First-principles data

Q: What does r²SCAN give for the Mössbauer signal from 193Ir nuclei in Ga3IrNb12 (Pmmm, no. 47)?
A: The isomer shift against Ir metal (Ir) is 1.79 mm/s.

Q: What does r²SCAN give for the Mössbauer signal from 193Ir nuclei in CaIrZn2 (Cmcm, no. 63)?
A: The isomer shift against Ir metal (Ir) is 0.91 mm/s.

Task: estimate the r²SCAN result for the 193Ir Mössbauer spectrum of Ca2IrPd3As4 (P-4m2).
Answer: isomer shift against Ir metal (Ir) -0.80 mm/s

Task: estimate the r²SCAN result for the Mössbauer signal from 193Ir nuclei in IrYZn (Cmcm, no. 63).
Answer: isomer shift against Ir metal (Ir) 1.15 mm/s